DFT results

We ran WC on Na$_2$InGaTe$_4$ [I-42m, No. 121] and found that its hole mass (harmonic mean over directions) is 0.894 m_e.
We ran mTASK on ZrSn$_2$S$_5$Se [P3m1, No. 156] and found that its hole mass (harmonic mean over directions) is 0.385 m_e.
We ran rVV10 on monoclinic CBr4 [C2/c] (at 6 GPa) (remark: doubtful) and found that its hole mass (harmonic mean over directions) is 0.982 m_e.
When C$_2$I$_4$O$_2$Pt$_2$ [C2/c, No. 15] (at 1 GPa) is calculated with r2SCAN+D3(BJ) (remark: doubtful), the hole mass (harmonic mean over directions) is 1.875 m_e.
When MgCd$_2$ZnTe$_4$ [P-42m, No. 111] is calculated with GAM, the hole mass (harmonic mean over directions) is 0.222 m_e, the shear modulus (Hill average) is 14.40 GPa, the Young's modulus (Hill average) is 37.35 GPa, the elastic constant C11 is 43.35 GPa and the elastic constant C12 is 24.52 GPa.
When Mg2CdHgS3Se [Pm] is calculated with GGA-PBEsol, the hole mass (harmonic mean over directions) is 0.401 m_e, the shear modulus (Hill average) is 16.11 GPa, the Young's modulus (Hill average) is 44.09 GPa, the Poisson's ratio (Hill average) is 0.368 and the longitudinal speed of sound in a polycrystal is 4.129 km/s.
We ran r2SCAN-L on Li2TiF6 [P-31m] (remark: doubtful) and found that its hole mass (harmonic mean over directions) is 2.151 m_e.
When calcium squarate [I4$_1$/amd, No. 141] (uniaxially strained by -0.8% along [100]) is calculated with GGA-PBEsol (remark: doubtful), the hole mass (harmonic mean over directions) is 2.700 m_e.
We ran DFT-LDA on sodium hydrosulfide [Aem2, No. 39] (at the lattice parameters of AgHS) and found that its hole mass (harmonic mean over directions) is 1.020 m_e.
When Cd$_2$SeTe [P-4m2, No. 115] is calculated with r2SCAN+SOC, the hole mass (harmonic mean over directions) is 0.169 m_e.
We ran rVV10 on C$_8$H$_6$Te$_2$ [P2$_1$/c, No. 14] (at 1.5 GPa) (remark: doubtful) and found that its hole mass (harmonic mean over directions) is 0.771 m_e.
When a sheet of In2SeS [Imm2] (2 layers) is calculated with r2SCAN+D3(BJ) (remark: doubtful), the hole mass (harmonic mean over directions) is 4.267 m_e.
When Cs2PdTe2 [Immm] is calculated with MS1, the hole mass (harmonic mean over directions) is 0.827 m_e.
We ran GGA-PBEsol on CsZnInF6 [P312] (remark: doubtful) and found that its hole mass (harmonic mean over directions) is 5.749 m_e.
We ran HSE06 hybrid DFT on Sn2Ge7Si [P1] and found that its hole mass (harmonic mean over directions) is 0.073 m_e, its highest zone-centre vibration of the computed cell is 381.8 cm⁻¹ and its energy of mixing from Ge9Si and Sn9Si in the I-4 structure is 23.80 meV/atom.
When Li2MgSnSe4 [I-4] is calculated with GGA-PBEsol, the hole mass (harmonic mean over directions) is 0.510 m_e, the shear modulus (Hill average) is 11.99 GPa, the Young's modulus (Hill average) is 31.97 GPa, the elastic constant C11 is 40.30 GPa and the elastic constant C12 is 25.15 GPa.
We ran mBEEF on As$_2$S$_2$Se [Pnnm, No. 58] and found that its hole mass (harmonic mean over directions) is 0.231 m_e.
When potassium niobate [Amm2, No. 38] is calculated with GGA-PBEsol (remark: doubtful), the hole mass (harmonic mean over directions) is 1.592 m_e.
We ran r2SCAN meta-GGA on Cs2NaCoC6N6 [Fm-3m] (+2.4% biaxial strain in the (001) plane) (remark: doubtful) and found that its hole mass (harmonic mean over directions) is 4.866 m_e.
We ran r2SCAN meta-GGA on Rb$_2$CaMgBi$_2$ [P-4m2, No. 115] and found that its hole mass (harmonic mean over directions) is 0.750 m_e.
When Ca$_2$HFCl$_2$ [P-4m2, No. 115] is calculated with r2SCAN meta-GGA, the hole mass (harmonic mean over directions) is 1.413 m_e.
When BeCu$_2$Cl$_4$ [I-42m, No. 121] is calculated with GGA-PBEsol, the hole mass (harmonic mean over directions) is 1.890 m_e, the shear modulus (Hill average) is 12.95 GPa, the Young's modulus (Hill average) is 34.34 GPa, the elastic constant C11 is 42.20 GPa, the elastic constant C12 is 21.59 GPa and the elastic constant C13 is 31.17 GPa.
We ran GGA-PBEsol on MgS [P3m1] and found that its hole mass (harmonic mean over directions) is 0.840 m_e.
We ran HSE06 hybrid DFT on CsSnPBr$_6$ [P312, No. 149] (remark: doubtful) and found that its hole mass (harmonic mean over directions) is 5.399 m_e.
When SrCa$_2$I$_6$ [P-6, No. 174] is calculated with r2SCAN meta-GGA (remark: doubtful), the hole mass (harmonic mean over directions) is 0.986 m_e.
We ran r2SCAN meta-GGA on In$_2$GaN$_3$ [Pm, No. 6] (remark: doubtful: the gap is so narrow that the bands may be inverted) and found that its hole mass (harmonic mean over directions) is 0.115 m_e.
When NaScS2 [R3m] is calculated with r2SCAN meta-GGA, the hole mass (harmonic mean over directions) is 0.536 m_e.
We ran r2SCAN meta-GGA on Hf$_3$ZrO$_8$ [R-3m, No. 166] (at 10 GPa) and found that its hole mass (harmonic mean over directions) is 0.707 m_e.
We ran TM on RbNaPtC$_2$ [P3m1, No. 156] (remark: doubtful) and found that its hole mass (harmonic mean over directions) is 0.516 m_e.
We ran DFT-LDA on KAuSe$_2$O$_8$ [P-1, No. 2] (at the lattice parameters of KAuS$_2$O$_8$) and found that its hole mass (harmonic mean over directions) is 2.142 m_e.
When BaSrMg$_4$As$_4$ [C2/m, No. 12] is calculated with WC, the hole mass (harmonic mean over directions) is 0.241 m_e.
We ran DFT-LDA on BaCdS$_2$O$_8$ [R-3, No. 148] (remark: doubtful) and found that its hole mass (harmonic mean over directions) is 3.478 m_e.